1. TiCr3CuTe8 (#160): r²SCAN unit cell volume (hexagonal axes, 39 atoms) 1033 Å³
2. K2PtF6 (#164): LDA unit cell volume 118.8 Å³, number of formula units Z 1
3. Sc2Zn2Sn (#127): r²SCAN unit cell volume (10 atoms) 194.8 Å³
4. Ag2HfTiO5 (#1): r²SCAN unit cell volume 126.0 Å³, number of formula units Z 1, volume per atom 14.00 Å³
5. V2Mn4Zn3C3 (#15): r²SCAN unit cell volume (48 atoms) 557.3 Å³
6. TiTa2Sn (Cmcm): r²SCAN unit cell volume 307.5 Å³, number of formula units Z 4
7. CuMnTeO5F (#33): HSE06 cell volume V (Z = 4) 403.6 Å³
8. SrCa2N2 (Pbcn): r2SCAN+U cell volume V (20 atoms) 370.2 Å³